{"compound": "Li3NbS4", "space_group": "P-43m", "method": "PBE0", "E_g^PBE0 [eV]": 4.50}
{"compound": "SrCuPuS4", "space_group": "P21/m", "method": "r²SCAN", "density of states at the Fermi energy including spin-orbit interaction [per eV per atom]": 0.29}
{"compound": "hexagonal Al₇Ir₅Y₆", "space_group": "P6₃/mcm, no. 193", "method": "r²SCAN", "reflectivity for light of wavelength 450 nm [%]": 46, "reflectivity for light of wavelength 550 nm [%]": 52, "reflectivity for light of wavelength 633 nm [%]": 53, "reflectivity for light of wavelength 650 nm [%]": 53}
{"compound": "Cu2GeSe3", "space_group": "Cm", "system": "Co substituting for Ge, 1 in 5", "method": "r²SCAN", "N(E) within ~0.4 eV of E_F [states/eV per atom]": 0.279, "spin polarization near the Fermi level [%]": 15.89, "M_tot per cell [Bohr magnetons]": 2.036, "maximum local spin moment [Bohr magnetons]": 2.012}
{"compound": "CsPuSnI6", "space_group": "P312", "method": "HSE06", "calculated min. direct gap [eV]": 2.41}
{"compound": "Ba2Zn3As2O2", "space_group": "I4/mmm", "system": "holes", "method": "r²SCAN with spin–orbit coupling", "remark": "The undoped crystal's own electrons and holes change the coefficient by 10 μV/K or more up to 10¹⁸ per cm³ at 600 K and up to 10¹⁹ at 900 K, and the second set's often at heavier doping and lower temperature too. Those values, of which some even have their sign reversed, hang on the gap, and on giving electrons and holes the same relaxation time. r2SCAN usually makes a gap too narrow. HSE06 gives these bands a gap of 0.96 eV", "maximum PF/τ at room temperature with a Seebeck coefficient of at least 100 μV/K in magnitude [×10¹⁰ W/(m K² s)]": 5.9}
{"compound": "tetragonal AgPtTi", "space_group": "P4/nmm, no. 129", "method": "PBEsol", "volume [Å³/atom]": 15.9}
{"compound": "monoclinic AlCl₄Hg₂Tl", "space_group": "Cm, no. 8", "method": "AM05", "remark": "doubtful: it relaxed to a cell whose proportions differ from the given one's by over 8%", "orientationally averaged effective hole mass (harmonic average) [m_e]": 0.247}
{"compound": "monoclinic BaBi₄In₃", "space_group": "C2/m, no. 12", "method": "r²SCAN+rVV10", "energy width ΔE of the hyperbolic window [eV]": 0.00, "mean imaginary part of the interband dielectric function from 800 to 2500 nm": 52}
{"compound": "monoclinic ordered Hg₀.₅Cd₀.₅Te", "space_group": "Cm, no. 8", "method": "r²SCAN+rVV10", "G-modulus [GPa]": 13.4, "elastic modulus [GPa]": 36.5, "transverse contraction ratio": 0.36, "mass density [g/cc]": 6.80, "incompressibility K [GPa]": 43.0, "universal elastic anisotropy index": 1.2}
{"compound": "orthorhombic CuP₂Se", "space_group": "Pbca, no. 61", "system": "substitutional I on the Se site", "method": "r²SCAN+rVV10 with HSE06 band edges", "zero-phonon line (ZPL) for electron capture at q = +1 [eV]": 0.85, "lattice relaxation energy for electron capture by the +1 charge state [eV]": 0.21, "avg. phonon energy (e⁻ capture at q = +1) [meV]": 28, "emission maximum assuming radiative electron capture by a center of charge +1 [eV]": 0.64, "luminescence band width at room temperature for capture of an electron by the defect with charge +1 [eV]": 0.26}
{"compound": "ScMgRh4In2", "space_group": "P4/mmm", "method": "r²SCAN", "average Bader charge of Sc [e]": 1.60, "average Bader charge of Mg [e]": 1.60, "average Bader charge of Rh [e]": -1.04, "average Bader charge of In [e]": 0.48}
{"compound": "rhombohedral ordered ZnTe₀.₅Se₀.₅", "space_group": "R3m, no. 160", "system": "native Te interstitial", "method": "r²SCAN+rVV10 with HSE06 band edges", "unpaired electron number in the q = +1 state": 1, "unpaired electron number in the q = 0 state": 0.00}
{"compound": "orthorhombic CuFe₃Ni₇Pt", "space_group": "Pmmm, no. 47", "method": "AM05", "N(E) within ~0.4 eV of E_F [states/eV per atom]": 0.935, "spin polarization near the Fermi level [%]": -61.92, "maximum local spin moment [Bohr magnetons]": 2.901}
{"compound": "tetragonal Nb₄PdTa₅", "space_group": "P4/mmm, no. 123", "system": "neutral vacant Ta site (next to 8 Nb and 6 Ta), 40-atom cell", "method": "r²SCAN+SOC", "N(E) within ~0.4 eV of E_F [states/eV per atom]": 1.078}
{"compound": "BaNiS2", "space_group": "P4/nmm", "method": "HSE06", "m_dh* [m_e]": 1.4, "valence band effective density of states N_v at room temperature [per cm³]": 4.3e+19}
{"compound": "Sb(0001)/wolframite-type InTaO₄(010) interface", "method": "r²SCAN+rVV10", "remark": "this method failed a lab check: a work of adhesion's change between two substrates", "separation work [J m⁻²]": 0.49, "adhesion work (no more than twice the surface energy of the metal) [J m⁻²]": 0.49, "contact angle θ [degrees]": 51}
{"compound": "rhombohedral CrH₆Li₃", "space_group": "R-3c, no. 167", "method": "r²SCAN shifted to the HSE06 gap", "static index of refraction (electronic only)": 1.87, "electronic dielectric constant": 3.50, "refractive index at 589 nm": 1.93, "zero-frequency electronic birefringence Δn(0)": 0.045, "birefringence at 589 nm": 0.049, "Abbe value": 21}
{"compound": "tetragonal Ge₃MoNb₄", "space_group": "I4/mcm, no. 140", "method": "PET-MAD-S 1.6 (machine-learned potential)", "lowest Γ-point phonon frequency excluding acoustic modes (imaginary reported as negative) [cm^-1]": 101.1}
{"compound": "orthorhombic CdLi₂S₄Si", "space_group": "Pmn2₁, no. 31", "system": "Si on the Li site, in the growth that favours it most", "method": "r²SCAN with HSE06 band edges", "energy of defect formation with the Fermi level at the gap centre [eV]": 2.16}
{"compound": "Bi2Te3-type diindium tritelluride", "method": "r²SCAN+rVV10, from the Fermi surface", "mean intraband plasma frequency [eV]": 2.40}
{"compound": "cubic LiOsSnV", "space_group": "F-43m, no. 216", "method": "MS0", "volume [Å³/atom]": 14.5}
{"compound": "rhombohedral GaRu₃Y₂", "space_group": "R-3m, no. 166", "method": "r²SCAN", "absorptive part of the interband relative permittivity at 3 eV": 14, "absorptive part of the interband relative permittivity at 5 eV": 7.1}
{"compound": "tetragonal Al₈Cr₄Yb", "space_group": "I4/mmm, no. 139", "method": "r²SCAN", "G-modulus [GPa]": 80.7, "elastic modulus [GPa]": 186, "transverse contraction ratio": 0.15, "mass density [g/cc]": 4.69, "incompressibility K [GPa]": 89.7, "universal elastic anisotropy index": 0.11}
{"compound": "trigonal F₂O₆P₂Se", "space_group": "P-3, no. 147", "method": "HSE06+D3", "volume [Å³/atom]": 13.1}
{"compound": "V3MnFe2", "space_group": "P4/mmm", "method": "r²SCAN", "density of states at the Fermi level [per eV per atom]": 0.46}
{"compound": "tetragonal Bi₃La₄Te", "space_group": "I4/mmm, no. 139", "method": "r²SCAN+rVV10", "magnetization M [Bohr magnetons per atom]": 0.00}
{"compound": "monoclinic AmKO₄", "space_group": "C2/c, no. 15", "method": "HSE06", "calculated energy gap [eV]": 1.43}
{"compound": "hexagonal AuCuGa₂O₄", "space_group": "P-6m2, no. 187", "system": "substitutional Cr on the Cu site, in the growth that favours it most", "method": "r²SCAN with HSE06 band edges", "defect formation energy of the +1 charge state for E_F at the valence band edge [eV]": 2.98, "defect formation energy of the 0 charge state for E_F at the valence band edge [eV]": 3.76}
{"compound": "triclinic FeLi₄O₁₂Po₂Sb", "space_group": "P1, no. 1", "method": "r²SCAN", "formation energy per atom [eV atom⁻¹]": -1.45}
{"compound": "triclinic C₂₈H₃₄N₈O₈S₂", "space_group": "P-1, no. 2", "method": "HSE06", "calculated min. direct gap [eV]": 3.30, "calculated electronic band gap E_g with SOC included [eV]": 3.30}
{"compound": "monoclinic F₂O₉Pb₂Ti₄", "space_group": "C2/m, no. 12", "system": "neutral vacant Ti site (next to 1 F and 5 O), 34-atom cell", "method": "PBEsol", "M_tot per cell [Bohr magnetons]": 0.014, "maximum local spin moment [Bohr magnetons]": 0.635}